compound, case, method, binding energy (positive if they attract) (Fermi level at the valence band's top) [eV], binding energy (positive if they attract) (Fermi level at mid-gap) [eV], binding energy (positive if they attract) (Fermi level at the conduction band's bottom) [eV], binding energy (positive if they attract) (between neutral defects) [eV]
gallium mononitride, Fe_Ga-Sn_Ga associate, HSE06, 0.01, 0.01, 0.52, 0.96